Computed values

| crystal | symmetry | method | result |
|---|---|---|---|
| trigonal LiPbLaCl6 | P-31c | r2SCAN+rVV10 | conventional cell volume (18 atoms) 502.6 Å³ |
| orthorhombic Cr4B | Cmcm | r2SCAN | conventional cell volume 658.8 Å³; number of atoms in the cell 60 |
| hexagonal TiSe | P6_3/mmc | PBEsol | unit cell volume 65.94 Å³; number of formula units Z 2; volume per atom 16.48 Å³ |
| triclinic Cd2As2O7 | P-1 | r2SCAN | unit cell volume 305.2 Å³; number of formula units Z 2 |
| rhombohedral CdHg3Se3Te | R3m | LDA | unit-cell volume (hexagonal axes) 700.0 Å³; number of formula units Z 3; volume per atom 29.17 Å³ |
| tetragonal CaMgAu | P4/nmm | r2SCAN | conventional cell volume 143.6 Å³; number of formula units Z 2 |
| rhombohedral CrGeF6 | R-3 | HISS | unit cell volume (hexagonal axes, Z = 3) 326.7 Å³; volume per atom 13.61 Å³ |
| monoclinic ordered CsK1.5Na0.5H2F | C2 | PET-MAD-S 1.6+D3(BJ) (machine-learned potential) | volume of the unit cell (24 atoms) 543.2 Å³; volume per atom 22.63 Å³ |
| Fe5Co4Ni | Cmmm | PET-OMat-S (machine-learned potential) | conventional cell volume 229.6 Å³; number of atoms in the cell 20; volume per atom 11.48 Å³ |
| orthorhombic InAl3As3Sb | Amm2 | PBEsol | unit cell volume 411.4 Å³; number of formula units Z 2; volume per atom 25.71 Å³ |
| monoclinic TiNb5Co8Ag2 | P2/m | PBEsol | unit cell volume (16 atoms) 216.3 Å³ |
| Rb4TeS | P4/mmm | r2SCAN+rVV10 | conventional cell volume 264.7 Å³; number of formula units Z 1; volume per atom 44.11 Å³ |
| cubic CsVBr6 | F-43m | LDA | volume of the unit cell 957.0 Å³; number of formula units Z 4; volume per atom 29.91 Å³ |
| GeNiSi | F-43m | PBEsol | volume of the unit cell 169.9 Å³; number of formula units Z 4 |
| orthorhombic Cu2ZnGeSTe3 | Amm2 | WC | volume of the unit cell 805.5 Å³; number of formula units Z 4; volume per atom 25.17 Å³ |
| monoclinic RbLiPtTe2 | P2_1/m | r2SCAN+rVV10 | volume of the conventional unit cell (Z = 2) 295.8 Å³; volume per atom 29.58 Å³ |